Calculated properties

* GeN₂OSi [Cm]: PBEsol on HSE06 bands + spin-orbit coupling one-third of the trace of the electron mobility tensor at room temperature 198.7 cm²/Vs, mean electron mobility in the plane of strain at room temperature 186.3 cm²/Vs, μ_e,⊥(300 K) along the strain-plane normal 223.3 cm²/Vs
* Ge₂N₂O [Imm2], +1.6% (001) biaxial strain: PBEsol on HSE06 bands + spin-orbit coupling one-third of the trace of the electron mobility tensor at room temperature 236.0 cm²/Vs, mean electron mobility in the plane of strain at room temperature 239.0 cm²/Vs, μ_e,⊥(300 K) along the strain-plane normal 230.1 cm²/Vs